Computed values

We ran r2SCAN on O7Sc2Ti2 (C2/m, No. 12) and found that its volume of the conventional unit cell (22 atoms) is 287.8 Å³.

When CsGdBeTe3 (Cmcm) is calculated with r²SCAN+rVV10, the volume of the conventional unit cell is 841.2 Å³, the number of atoms in the cell is 24 and the volume per atom is 35.05 Å³.

When perovskite-type BNdRh3 is calculated with r2SCAN, the volume of the conventional unit cell (5 atoms) is 75.65 Å³.

When BaHf2O6Sr (P4/mmm, No. 123) is calculated with CHGNet 0.3.0 (machine-learned potential), the volume of the conventional unit cell is 145.5 Å³ and the number of formula units Z is 1.

We ran PBE on AuGaO2 (P63/mmc) and found that its volume of the conventional unit cell is 100.4 Å³ and its number of formula units Z is 2.

When Cd4S3SnTe2 (I4mm, No. 107) is calculated with PBE, the volume of the conventional unit cell is 521.8 Å³ and the number of atoms in the cell is 20.

We ran MS-B86bl on La3Ru2Pb3 (C2/m) and found that its volume of the conventional unit cell is 429.1 Å³, its number of formula units Z is 2 and its volume per atom is 26.82 Å³.

We ran r2SCAN on K4O12Pu3Sc (Im-3m, No. 229) and found that its volume of the conventional unit cell (40 atoms) is 590.8 Å³.

We ran r2SCAN on C3La2Mo2 (C2/m, No. 12) and found that its volume of the conventional unit cell (14 atoms) is 231.4 Å³.

When hcp Fe (P63/mmc) is calculated with PBE (remark: doubtful), the volume of the conventional unit cell (2 atoms) is 20.34 Å³.

When TiAl2 (I41/amd) is calculated with EAM (force field), the volume of the conventional unit cell (24 atoms) is 398.5 Å³ and the volume per atom is 16.60 Å³.

When La7Pt3 (P63mc) is calculated with r2SCAN, the volume of the conventional unit cell (Z = 2) is 613.6 Å³.

When Li2HfZnIn2 (I4mm) is calculated with HSE06, the volume of the conventional unit cell is 436.6 Å³, the number of atoms in the cell is 24 and the volume per atom is 18.19 Å³.

We ran r2SCAN on F6Rb3Tl (Fm-3m, No. 225) and found that its volume of the conventional unit cell (40 atoms) is 862.8 Å³.

We ran r2SCAN on Co12Sc2Si7 (P-6, No. 174) and found that its volume of the conventional unit cell (21 atoms) is 249.3 Å³.

We ran HSE06 on HfIrSi2 (Pmn2_1, No. 31) and found that its volume of the conventional unit cell (Z = 2) is 121.1 Å³.